crystal & space group & method & result \\
\hline
YMo$_{2}$N$_{3}$ & P$\bar{3}$ & r2SCAN & volume of the unit cell 439.6 Å³; number of formula units Z 6 \\
Ti2CoNiSi2 & R3m & r2SCAN+rVV10 & unit cell volume (hexagonal axes, 18 atoms) 259.2 Å³ \\
TiPt5Si & P4/mmm & PBEsol & volume of the unit cell 105.1 Å³; number of atoms in the cell 7 \\
LaMnIrSi$_{2}$ & I$\bar{4}$m2 & r2SCAN & cell volume (10 atoms) 176.9 Å³; volume per atom 17.69 Å³ \\
TaMnAl$_{10}$ & P312 & LDA & volume of the conventional unit cell (12 atoms) 175.2 Å³ \\
Ta$_{2}$NbIr & Ama2 & GAM & unit cell volume (16 atoms) 273.9 Å³; volume per atom 17.12 Å³ \\
WMo & R$\bar{3}$m & SCAN & unit cell volume (hexagonal axes) 95.81 Å³; number of formula units Z 3; volume per atom 15.97 Å³ \\
Co$_{8}$Si$_{3}$Ge & Pm & MACE-MPA-0 (machine-learned potential) & volume of the unit cell 130.3 Å³; number of atoms in the cell 12 \\